Computed values

SrH2S2 [P-3m1], sheet, 4 layers
functional: HSE06+D3
calculated smallest direct gap: 4.835 eV
hole mass (harmonic mean over directions): 0.803 m_e

DyPd2Ge2 [I4/mmm]
functional: DFT-r2SCAN
permittivity at 633 nm (ε1): -4.4
permittivity at 633 nm (ε2): 10